monoclinic LaNbO4(22-1) on hexagonal CdS(10-10), coincidence cell 2; r2SCAN+rVV10 with HSE06 band edges; hole barrier from the film into the substrate: -1.65 eV; electron barrier from the substrate into the film: 1.42 eV
Tl4In2Cr3HfTi2Se16 (C2); DFT-r2SCAN (remark: the magnetic order is undecided); net magnetic moment μ: 0.00 Bohr magnetons per atom
Pd3In2 (P63/mmc); DFT-r2SCAN; Im ε_inter at ħω = 3 eV: 9.8; Im ε_inter at ħω = 5 eV: 5.0
SrGa2I4 (C2/m); r2SCAN+rVV10; effective electron mass in the b direction: 0.28 m_0; electron effective mass at 8° from the c axis: 0.42 m_0; m_e* at 8° from the (100) plane normal: 0.91 m_0
CaMg4Sn2 (P42/mnm); DFT-r2SCAN; enthalpy of formation: -0.34 eV atom⁻¹
Pd4Ag3 (I4/mmm); DFT-r2SCAN; real relative permittivity (n² − k²) at 633 nm: -9.1; absorptive part ε_2 of the complex permittivity for 633 nm light: 17
MgTcF6 (R-3), P = 20 GPa; DFT-r2SCAN (remark: doubtful: two programs disagree under PBEsol); cell length a: 4.515 Å; volumetric strain: -23.48 %
Na3GaH6 (Cmc21); DFT-r2SCAN; volume: 14.9 Å³/atom
La2MgPtO6 (R-3); DFT-r2SCAN; density of states effective mass for electrons: 3.7 m_0; 300 K effective density of conduction-band states N_C: 1.8e+20 per cm³; energy difference between the first and second conduction bands: 0.54 eV; hole effective mass m_h*: 2.3 m_0; density-of-states mass m_d* for holes: 4.7 m_0; effective valence band density of states (300 K): 2.6e+20 per cm³
CdHgZn2S4 (P-42m), [110], [001] shear strain component = +5.4%; Stillinger-Weber (force field); lowest zone-center optical phonon frequency (negative if imaginary): 99.23 1/cm
La4Pt2Au5 (P2/m); DFT-r2SCAN; volume: 24.7 Å³/atom
Ca3Mn2O6 (I4/mmm); DFT-HSE06; computed E_g (direct): 2.81 eV
Nb2Mn2Si (C2/m); DFT-r2SCAN; volume: 14.4 Å³/atom
Rb2U3OsO12 (C2/m); DFT-r2SCAN; shortest Os–O bond length: 1.93 Å; shortest U–O bond length: 2.06 Å; shortest Rb–O bond length: 3.13 Å
(1 0 0)-oriented MgHg2Zn2Se5 surface (I-4m2), 4.2-Å-thick slab; DFT-HSE06; γ_surf: 0.22 J/m²
RbMgInP2 (C2/m); r2SCAN+rVV10; density of states effective mass for electrons: 0.24 m_0; 300 K effective density of conduction-band states N_C: 3e+18 per cm³; energy difference between the first and second conduction bands: 0.90 eV; hole effective mass m_h*: 1.1 m_0; density-of-states mass m_d* for holes: 2.7 m_0; effective valence band density of states (300 K): 1.1e+20 per cm³
Cu2TiTe3 (C2/m), Te-site vacancy, 4i site, fractional coordinates 0.42, 0, 0.64, growth regime where this defect forms most readily; r2SCAN with HSE06 band edges (remark: further charges may be stable); formation energy (E_F = E_g/2): 2.07 eV
MnIr8 (I4/mmm); DFT-HSE06; enthalpy of formation: -0.08 eV atom⁻¹
(1 1 -2)-oriented Y5Ru2O12 surface (C2/m), terminated by O over RuO4; DFT-r2SCAN; shift of the outer O atoms toward the vacuum, relative to the slab midplane: -0.02 Å
MnPd4PtAs (P4/mmm); DFT-r2SCAN; reflectivity at 450 nm: 57 %; reflectivity at 550 nm: 60 %; reflectivity at 633 nm: 62 %; reflectivity at 650 nm: 62 %
Mo (I4/mmm); DFT-r2SCAN (remark: doubtful: the cell is unstable against strain in DFT); elastic constant C11: 459.2 GPa; elastic constant C12: 175.3 GPa; elastic constant C13: 161.6 GPa; elastic constant C33: 371.0 GPa; elastic constant C44: 35.58 GPa
Mg3CdSe4 (P-43m); r2SCAN+rVV10; volume: 26.6 Å³/atom
Ba2SrAl2P4 (C2/m); r2SCAN+rVV10; barium 5p occupation number per atom: 6.0; Ba 5p-band center vs. VBM (occupied states): -13.51 eV; aluminum 3p occupation number per atom: 1.9; phosphorus 3p occupation number per atom: 4.5; P 3p-band center vs. VBM (occupied states): -2.16 eV
RhAgP2O8 (P-1), neutral Ag on the P site, simulation box of 36 atoms; DFT-HSE06; N(E) within ~0.4 eV of E_F: 0.010 states/eV per atom; total spin moment m_s of the cell: 2 μ_B; maximum site-projected spin moment: 0.767 μ_B
Heusler FeCo2Ge (Fm-3m), biaxial ε_∥ = +2%, (001) plane; PBEsol+DMFT; maximum long-time d-shell magnetic moment in the paramagnetic phase: 2.533 μ_B; largest instantaneous d-shell magnetic moment: 2.731 μ_B
TlCu3Se2 (C2/m), biaxial ε_∥ = +1.5%, (001) plane; DFT-HSE06; computed smallest valence-to-conduction band gap at the same k-point: 1.145 eV; strain energy E_s: 1.382 meV per atom; mean in-plane normal stress in the tension-positive convention: 0.737 GPa
Ru6Pt (C2/m); DFT-PBEsol; Θ_D (elastic): 531.0 K
(11-22)-oriented U3TiGe5 surface (P63/mcm); DFT-r2SCAN; work function φ: 3.85 eV
TiFe14Ge (Cmmm); DFT-r2SCAN; average Bader volume of Ti: 9.4 Å3; average Bader volume of Fe: 12.0 Å3; average Bader volume of Ge: 15.4 Å3
Si0.64Al0.36O0.693N0.751 glass; DFT-r2SCAN (remark: a learned potential made the glass); total dielectric constant (electronic + ionic): 7.676
SrSe2O5 (strontium diselenite) (P-1), (0 0 1) surface plane, terminated by O over Se, from the bulk band edges; DFT-HSE06; surface ionization potential (IP): 7.49 eV
WMoGe2Si2 (Amm2); DFT-PBEsol; lowest zone-center optical phonon frequency (negative if imaginary): 141.4 1/cm; λ_ep: 0.105; mean free path l_e of conduction electrons at 300 K: 28.89 nm